Q: What does Stillinger-Weber (force field) give for ZnCdS2 (P-4m2)?
A: The volume is 22.2 Å³/atom.

Q: What does r²SCAN give for Co1 Mn1 S2 (P6_3mc, No. 186)?
A: The volume is 19.6 Å³/atom.